- tetragonal Y2Co5P2 [P4/mmm], biaxially strained by +3% in the (001) plane: optB86b-vdW electronic density of states near the Fermi level (within about 0.2 eV) 0.719 states/eV per atom, spin polarization around the Fermi energy -29.60 %, maximum spin magnetic moment on a single atom 0.413 μB
- orthorhombic TaNb12Ir3 [Pmmm]: r2SCAN meta-GGA ħω_p 3.27 eV, root-mean-square Fermi velocity 3.17 ×10⁵ m/s, product of resistivity and mean free path 16.0 ×10⁻¹⁶ Ω m², lowest plasma frequency ωp 2.55 eV, maximum Drude plasma frequency 3.62 eV, best-axis ρλ 13.3 ×10⁻¹⁶ Ω m²